First-principles data

Crystal; Space group; Method; Remark; Result
barium gallate (BaGa2O4); P6_322, no. 182; DFT-r2SCAN; -; "cell volume 223.0 Å³; number of formula units Z 2"
Sb2 Se2 Te1; Pm, no. 6; rev-vdW-DF2; -; "volume of the conventional unit cell (Z = 2) 301.8 Å³; volume per atom 30.18 Å³"
niobium oxide diiodide (NbOI2); C2, no. 5; HSE06+D3; -; unit cell volume (16 atoms) 411.4 Å³
Hg3S2Te; I4/mmm; DFT-PBE; -; "volume of the unit cell (12 atoms) 294.0 Å³; volume per atom 24.50 Å³"
B4 Cr3; Immm, no. 71; DFT-PBE; -; "volume of the unit cell 111.7 Å³; number of atoms in the cell 14; volume per atom 7.980 Å³"
Tl3InGa2C3; P-62m; MACE-MPA-0 (machine-learned potential); doubtful: it relaxed to a cell whose proportions differ from the given one's by over 8%; "unit-cell volume 178.9 Å³; number of formula units Z 1"
NiAs-type NiTe; P63/mmc; DFT-PBEsol; -; "volume of the unit cell 70.82 Å³; number of atoms in the cell 4"
Br4 Cs1 Tb1; P-1, no. 2; r²SCAN+rVV10; -; "cell volume V 415.3 Å³; number of formula units Z 2"